Within r2SCAN+rVV10, CsInP [C2/m, no. 12] is found to have a convex hull distance ΔE_hull of 0.0 meV/atom, an atomisation energy per atom of 2.86 eV atom⁻¹ and a theoretical density of 4.72 g/cm3.
Rb₃Pu₃NbS₈ [R3̄m, no. 166] was studied in r2SCAN+rVV10, where its convex hull distance ΔE_hull equals 80 meV/atom, its atomisation energy per atom equals 4.75 eV atom⁻¹, its theoretical density equals 5.20 g/cm3 and its formation energy with SOC equals -1.746 eV atom⁻¹.